DFT results

Q: What does G0W0+BSE give for MgCdS2 (space group R3m) (+0.5% uniaxial strain along [0001])?
A: The n(589 nm) with excitonic effects is 2.324.

Experiment gives KTaO3 (Pm-3m) a refractive index of 2.24 (cubic perovskite, at 633 nm, 298 K).
Q: What does HSE06+BSE give for cubic potassium tantalate?
A: The n(589 nm) with excitonic effects is 2.372.

Q: What does HSE06+BSE give for MgLu2O4 (space group Fd-3m)?
A: The n(589 nm) with excitonic effects is 1.940.

Task: estimate the HSE06+BSE result for pyrochlore lutetium titanate (external pressure of 4.5 GPa).
Answer: n(589 nm) with excitonic effects 2.426

Q: What does G0W0+BSE give for Li3BrI2 (space group Imm2)?
A: The n(589 nm) with excitonic effects is 1.895.

Q: What does HSE06+BSE give for CdSnSiO5 (space group C2/c) (at 4 GPa)?
A: The n(589 nm) with excitonic effects is 1.883.

In the lab, unstrained YAlO3 (Pnma) shows a refractive index of 1.97 (mean index).
Task: estimate the HSE06+BSE result for YAlO3 (space group R3c) (on the lattice of BiAlO3).
Answer: n(589 nm) with excitonic effects 2.064

Task: estimate the HSE06+BSE result for Ba2SrCl6 (space group P-62m).
Answer: n(589 nm) with excitonic effects 1.963